DFT results

ZB-SiC of thickness 10 µm with 1 × 10¹⁶ dopants per cm³ by PBE electron-phonon scattering with PBE bands corrected to HSE06, in an energy-diffusion equation => electron drift velocity under breakdown conditions 1.39 10⁷ cm/s